According to HSE06, O_N in Sn2O(CN2) [Pccn, orthorhombic] has a (+/−) charge transition level above the VBM of 1.51 eV and a (+/−) charge transition level below the CBM of 0.48 eV.
At the r²SCAN level, CsRu2O8 [R-3m, rhombohedral] shows a worst-axis resistivity scaling figure of merit ρ0 × λ of 78.8 ×10⁻¹⁶ Ω m² and a transport spin polarization Pt of 100 %.
According to HSE06, V_O in AgInW2O8 [P2/c, monoclinic] (4g site at (0.15, 0.13, 0.62)) has a (2+/+) charge transition level above the VBM of 1.76 eV and a (2+/+) charge transition level below the CBM of 1.76 eV.
At the r2SCAN+rVV10 level, As2OS2 [P1, triclinic] shows an average on-site force constant of As of 225 N/m, an average on-site force constant of O of 229 N/m and an average on-site force constant of S of 120 N/m.
According to r²SCAN, ZrAu5 [P-62m, hexagonal] has an occupation n_4d per Zr atom of 3.1, a DOS-weighted average of E − EF over occupied Zr 4d states of -2.91 eV, an occupation n_5d per Au atom of 9.7 and a DOS-weighted average of E − EF over occupied Au 5d states of -4.71 eV.
At the HSE06 level, the (010) surface plane of Ca7NbSi2N9 [P2_1/m, monoclinic] (outermost layer Ca, subsurface 2 Ca, from the bulk band edges) shows a surface EA of 0.0 eV.
At the Boltzmann equation in r2SCAN+U level, Y2MnFeO6 [P2_1/c, monoclinic] (remark: without scattering by spins) shows a r2SCAN+U anisotropy ratio (max/min) of the lattice thermal conductivity at 300 K of 1.48, a lattice thermal conductivity along the least conductive direction at 300 K (r2SCAN+U) of 3.55 W/(m K) and a directionally averaged κL at 300 K (BTE, r2SCAN+U) of 4.34 W/(m K).
At the PBEsol level, Ba2Ag4InPb3 [P-4m2, tetragonal] shows a ΔEf of -0.3 eV atom⁻¹.
At the r²SCAN level, a random alloy of Y5GeSn3 [Cmce] (remark: The cell didn't keep the structure that is given, since it was strained by 4%, so its values are those of a distorted form) shows a ⟨Y–Ge⟩ bond length of 3.10 Å, a ⟨Y–Sn⟩ bond length of 3.19 Å, a ⟨Ge–Sn⟩ bond length of 3.10 Å and a bond length ⟨Sn–Sn⟩ of 3.00 Å.
According to r²SCAN, Fe4RhPt [F-43m, cubic] has an intraband plasma frequency of 4.75 eV, a square root of the mean-square Fermi velocity of 4.79 ×10⁵ m/s, a ρ0λ product of 12.9 ×10⁻¹⁶ Ω m² and a transport spin polarization Pt of 55 %.
At the r²SCAN level, full-Heusler Co2FeSn shows a calculated total gap width in the non-metallic spin channel of 0.81 eV.
According to PBEsol, Zr6Ag3Al2In [Cmmm] has a calculated bandgap of 0.0 eV.
At the r²SCAN level, Rb2PbPdF6 [Fm-3m] shows a density-of-states mass of conduction electrons of 19 m0, an effective density of states in the conduction band at 300 K of 2.1e+21 cm⁻³, a separation between the lowest conduction band and the next one of the same spin of 0.00 eV, an effective mass of holes of 0.86 m0, an effective hole mass for density of states calculations of 1.7 m0 and an effective density of states in the valence band at 300 K of 5.8e+19 cm⁻³.
According to r2SCAN+rVV10, MgI2(0001) on top of SrBr2(110) has a work per unit area to separate the interface into two free surfaces of 0.158 J m⁻², a minimum atom–atom distance between film and substrate of 3.65 Å and an interfacial dipole of -0.368 eV.
According to r2SCAN shifted to the HSE06 gap+SOC, TlSrI3 [Cmcm, orthorhombic] has a direct optical absorption onset E_onset at 1 μm⁻¹ of 3.81 eV, a calculated absorption threshold measured from the band-gap energy of 0.13 eV, a direct optical absorption onset E_onset at 10 μm⁻¹ of 4.03 eV, a direct-transition absorption coefficient α(589 nm) of 0.00 per μm and a η_max of an ideal 0.5 μm thick solar cell (direct transitions only) of 0.2 %.
At the r²SCAN level, HfFeSi [Pnma, orthorhombic] shows a one-dimensional rms displacement of Hf atoms at 0 K of 0.028 Å, a one-dimensional rms displacement of Fe atoms at 0 K of 0.040 Å and a one-dimensional rms displacement of Si atoms at 0 K of 0.044 Å.
At the the Boltzmann equation for a metal (on r2SCAN's electron-phonon coupling, with PBEsol's spin-orbit correction) level, Rh4GeSb3 [Pm, monoclinic] shows a r2SCAN electron mean free path at 300 K, including any spin-orbit correction of 7.5 nm, a resistivity due to phonon scattering at 300 K, calculated with the r2SCAN functional and any correction for spin-orbit interaction of 44.22 uOhm cm, a ρ(300 K) for 8 nm × 8 nm wire (r2SCAN, SOC-corrected where applicable) of 44.4 uOhm cm, a r2SCAN Drude scattering time τ of electrons at 300 K, including any SOC correction of 10.9 fs, a resistivity anisotropy ρ_max/ρ_min of 2.75 and a phonon contribution to the resistivity at T = 300 K along the best-conducting axis of 27.24 uOhm cm.
According to r²SCAN, Dy2OS2 [Pnma, orthorhombic] (T = 300 K) has a phonon frequency below which 50% of the heat is carried for a grain size of 100 nm of 62 cm⁻¹ and a phonon frequency below which 90% of the heat is carried for a grain size of 100 nm of 196 cm⁻¹.
At the r2SCAN+rVV10 shifted to the HSE06 gap level, C16H19BrN2O [P-1] shows a refractive index nearly perpendicular to (100) at a wavelength of 589 nm of 1.66, a refractive index n for 589 nm light polarised at 5° to the c axis of 1.84 and a RI at 589 nm (vibration direction 23° from b) of 1.96.
At the r²SCAN level, InF3 [R-3c, rhombohedral] (T = 300 K) shows a κL of 4.9 W/(m K), an isotopically pure lattice thermal conductivity of 5.0 W/(m K), a κ_lat (grain size 100 nm) of 4.0 W/(m K), a lattice contribution to the thermal diffusivity of 2.1 mm²/s, a constant-volume heat capacity of 2.39 MJ/(m³ K) and a heat-capacity-weighted anharmonic phonon linewidth as a percentage of frequency of 3.9.
At the HSE06 level, K2MnHfSe4 [P2/m, monoclinic] shows a calculated Eg (direct) of 1.44 eV and a calculated band-gap energy (incl. SOC) of 1.36 eV.
At the r²SCAN level, HfTi4Zn [P4/mmm, tetragonal] shows a real part of the dielectric constant at a wavelength of 633 nm of -4.9 and an imaginary permittivity ε″ at 633 nm of 20.
At the r2SCAN+rVV10 level, NbSe2(0001) on top of ZnSe(100) shows a minimum atom–atom distance between film and substrate of 2.58 Å and an interfacial dipole of 0.120 eV.
At the r2SCAN+U level, CsHg2UI6 [R-3] shows an energy offset ΔE to the next same-spin valence band of 0.00 eV.